## RbPb₂LaCl₈ (space group Pmmm)
r²SCAN+rVV10 results
average QTAIM charge of Rb: 0.85 e
average QTAIM charge of Pb: 1.39 e
average QTAIM charge of La: 2.15 e
average QTAIM charge of Cl: -0.72 e

## GaHfCl₅ (space group C2/c)
r²SCAN+rVV10 results
average QTAIM charge of Ga: 0.80 e
average QTAIM charge of Hf: 2.49 e
average QTAIM charge of Cl: -0.66 e

## SrRuAl₁₁ (space group C2/m)
r2SCAN results
average QTAIM charge of Sr: 1.25 e
average QTAIM charge of Ru: -4.26 e
average QTAIM charge of Al: 0.27 e

## AcAu₂In₂ (space group I4/mmm)
r2SCAN results
average QTAIM charge of Ac: 1.83 e
average QTAIM charge of Au: -1.20 e
average QTAIM charge of In: 0.28 e

## Sb₂(SO₄)₃ (antimony(III) sulfate) (space group P2₁/c)
r2SCAN results
average QTAIM charge of Sb: 2.20 e
average QTAIM charge of S: 4.07 e
average QTAIM charge of O: -1.38 e

## Ba₂Pt₂GaSn₃ (space group Cm)
r2SCAN results
average QTAIM charge of Ba: 1.25 e
average QTAIM charge of Pt: -1.39 e
average QTAIM charge of Ga: 0.14 e
average QTAIM charge of Sn: 0.05 e

## Hg₄CdF₁₂ (space group I4/mmm)
r2SCAN results
average QTAIM charge of Hg: 1.52 e
average QTAIM charge of Cd: 1.54 e
average QTAIM charge of F: -0.64 e

## Ba3SrBiO6 (space group R-3)
r2SCAN results
average QTAIM charge of Ba: 1.54 e
average QTAIM charge of Sr: 1.54 e
average QTAIM charge of Bi: 2.06 e
average QTAIM charge of O: -1.37 e

## LiAg (space group I4₁/amd)
r2SCAN results
average QTAIM charge of Li: 0.86 e
average QTAIM charge of Ag: -0.86 e

## Na3CaB5O10 (space group P-1)
r2SCAN results
average QTAIM charge of Na: 0.90 e
average QTAIM charge of Ca: 1.64 e
average QTAIM charge of B: 2.41 e
average QTAIM charge of O: -1.64 e

## Cs2In7Bi (space group P-4m2)
r2SCAN results
average QTAIM charge of Cs: 0.67 e
average QTAIM charge of In: -0.13 e
average QTAIM charge of Bi: -0.43 e

## LaMgPd (space group Pnma)
r2SCAN results
average QTAIM charge of La: 1.27 e
average QTAIM charge of Mg: 1.29 e
average QTAIM charge of Pd: -2.56 e

## LiBi(CO₃)₂ (space group R3̄)
r2SCAN results
average QTAIM charge of Li: 0.92 e
average QTAIM charge of Bi: 2.10 e
average QTAIM charge of C: 2.36 e
average QTAIM charge of O: -1.29 e

## HfPdAgZn (space group F4̄3m)
r2SCAN results
average QTAIM charge of Hf: 1.73 e
average QTAIM charge of Pd: -1.13 e
average QTAIM charge of Ag: -0.72 e
average QTAIM charge of Zn: 0.13 e

## Sc₂Co₂₁B₆ (space group Fm3̄m)
r2SCAN results
average QTAIM charge of Sc: 1.53 e
average QTAIM charge of Co: 0.01 e
average QTAIM charge of B: -0.56 e

## Hf₄FeCo₂ (space group R3̄m)
r2SCAN results
average QTAIM charge of Hf: 1.24 e
average QTAIM charge of Fe: -1.23 e
average QTAIM charge of Co: -1.86 e

## AgTeO₂(NO₃) (space group Pbcn)
r2SCAN results
average QTAIM charge of Ag: 0.79 e
average QTAIM charge of N: 0.89 e
average QTAIM charge of Te: 2.43 e
average QTAIM charge of O: -0.82 e

## Hf₂Mo₃B₄ (space group Pnma)
r2SCAN results
average QTAIM charge of Hf: 1.64 e
average QTAIM charge of Mo: 0.52 e
average QTAIM charge of B: -1.21 e

## Pb₆Se₅ (space group C2/m)
r²SCAN+rVV10 results
average QTAIM charge of Pb: 0.77 e
average QTAIM charge of Se: -0.92 e

## Th₂Mn₂Si₂C (space group C2/m)
r2SCAN results
average QTAIM charge of Th: 1.74 e
average QTAIM charge of Mn: 0.41 e
average QTAIM charge of Si: -1.25 e
average QTAIM charge of C: -1.79 e

## TmAgSe₂ (space group P2₁2₁2₁)
r2SCAN results
average QTAIM charge of Ag: 0.34 e
average QTAIM charge of Tm: 1.92 e
average QTAIM charge of Se: -1.13 e

## Rh₅ZnGa₆ (space group Immm)
r2SCAN results
average QTAIM charge of Rh: -0.70 e
average QTAIM charge of Zn: 0.32 e
average QTAIM charge of Ga: 0.53 e

## Mg₃Pd₂ (space group R3̄)
r2SCAN results
average QTAIM charge of Mg: 1.50 e
average QTAIM charge of Pd: -2.26 e

## SrNiRh₂Ga₄ (space group R3̄m)
r2SCAN results
average QTAIM charge of Sr: 1.35 e
average QTAIM charge of Ni: -0.15 e
average QTAIM charge of Rh: -0.98 e
average QTAIM charge of Ga: 0.19 e